Calculated properties

NaAcTc2O6 (Cmcm) | r2SCAN+rVV10 | cell volume (40 atoms): 490.4 Å³ | volume per atom: 12.26 Å³
Nb2WRuO8 (Pmmm) | PBE | conventional cell volume: 139.4 Å³ | number of formula units Z: 1